First-principles data

Mo4ZrS10 (space group P-3m1) by PBEsol+DMFT -> electronic heat capacity coefficient γ 12.33 mJ/(mol K²)
ordered Sr0.5Ca0.5TiO3 (space group R3) by r²SCAN, harmonic, at constant volume -> harmonic heat capacity at 298 K by r2SCAN 98.0 J/(mol K)
EuTiO3Cl (space group C2/m) by r2SCAN -> isochoric heat capacity (50 K) 23.4 J/(mol K), isochoric heat capacity (100 K) 58.8 J/(mol K), isochoric heat capacity (200 K) 100.8 J/(mol K), isochoric heat capacity (298 K) 121.2 J/(mol K), isochoric heat capacity (600 K) 141.0 J/(mol K), isochoric heat capacity (1000 K) 146.4 J/(mol K)
CrRh8Pt2 (space group C2/m) by r2SCAN -> energy above hull 33 meV/atom, cohesive energy 5.39 eV/atom, states at Fermi level 1.09 per eV per atom, unenhanced Sommerfeld coefficient 28.2 mJ/(mol K²), density 13.71 g/cm³, formation energy with spin-orbit coupling -0.080 eV/atom
YRuP (space group Pnma) by r2SCAN -> energy above hull 119 meV/atom, cohesive energy 5.73 eV/atom, states at Fermi level 0.38 per eV per atom, unenhanced Sommerfeld coefficient 2.67 mJ/(mol K²), density 7.17 g/cm³
MgWAg2 (space group P4/nmm) by PET-MAD, harmonic, at constant volume, on a structure that the potential relaxed and DFT didn't -> harmonic heat capacity at 298 K by a learned potential 95.2 J/(mol K)
ordered Ba0.5Sr0.25Ca0.25 (space group F-43m) by r2SCAN -> energy above hull 23 meV/atom, cohesive energy 1.98 eV/atom, states at Fermi level 0.81 per eV per atom, unenhanced Sommerfeld coefficient 1.91 mJ/(mol K²), density 2.98 g/cm³
Y5ScZn6 (space group Cmmm) by r2SCAN -> energy above hull 8 meV/atom, cohesive energy 3.17 eV/atom, states at Fermi level 0.88 per eV per atom, unenhanced Sommerfeld coefficient 24.8 mJ/(mol K²), density 5.56 g/cm³
Zn3GaCr8S16 (space group R3m) by r2SCAN -> isochoric heat capacity (50 K) 90 J/(mol K), isochoric heat capacity (100 K) 291 J/(mol K), isochoric heat capacity (200 K) 532 J/(mol K), isochoric heat capacity (298 K) 613 J/(mol K), isochoric heat capacity (600 K) 675 J/(mol K), isochoric heat capacity (1000 K) 689 J/(mol K)
VFeGe (space group Ima2) by r2SCAN -> energy above hull 56 meV/atom, cohesive energy 4.61 eV/atom, states at Fermi level 0.62 per eV per atom, unenhanced Sommerfeld coefficient 4.38 mJ/(mol K²), density 7.51 g/cm³
Ca2PdZn2 (space group Immm) by r2SCAN -> energy above hull 23 meV/atom, cohesive energy 2.72 eV/atom, states at Fermi level 0.55 per eV per atom, unenhanced Sommerfeld coefficient 6.45 mJ/(mol K²), density 4.84 g/cm³
PtCu6Zn (space group P4/mmm) by r2SCAN -> energy above hull 45 meV/atom, cohesive energy 3.94 eV/atom, states at Fermi level 0.28 per eV per atom, unenhanced Sommerfeld coefficient 5.36 mJ/(mol K²), density 10.91 g/cm³, formation energy with spin-orbit coupling -0.116 eV/atom
VSi3C4 (space group R3m), on the lattice of NbSi3C4 by PBEsol+DMFT -> electronic heat capacity coefficient γ 15.384 mJ/(mol K²)
Ag3NbSe2Te2 (space group Cmm2) by r2SCAN -> lowest optical phonon at the zone centre (negative if imaginary) 36.94 cm⁻¹, mean linear thermal expansion coefficient at 300 K 14.73 10⁻⁶/K, mean Grüneisen parameter at 300 K 0.775, heat capacity at constant pressure at 300 K 193.84 J/(mol K), entropy at 298.15 K 343.44 J/(mol K)
Ba2CaGa3Sn4 (space group P-4m2) by r2SCAN -> energy above hull 136 meV/atom, cohesive energy 3.25 eV/atom, states at Fermi level 0.47 per eV per atom, unenhanced Sommerfeld coefficient 11.0 mJ/(mol K²), density 5.64 g/cm³, formation energy with spin-orbit coupling -0.483 eV/atom
La2AlSi2 (space group P4/mbm) by r2SCAN -> energy above hull 91 meV/atom, cohesive energy 4.84 eV/atom, states at Fermi level 0.44 per eV per atom, unenhanced Sommerfeld coefficient 5.15 mJ/(mol K²), density 5.05 g/cm³